tetragonal Al₂CuPdLa (P4/nmm, tetragonal) was studied in r²SCAN, where its energy of formation equals -0.64 eV per atom.
monoclinic IrNiLa₂ (P2₁/m, monoclinic) was studied in r²SCAN, where its energy of formation equals -0.56 eV per atom.
Within HSE, tetragonal Sb₂CrO₂S₃ (I4/mmm, tetragonal) (ferromagnetic configuration) (remark: doubtful: it includes the strain energy of another functional's geometry) is found to have an energy of formation of -0.63 eV per atom.
Within r²SCAN, tetragonal ordered PtHg₀.₅Cd₀.₅ (I4/mmm, tetragonal) is found to have an energy of formation of -0.22 eV per atom.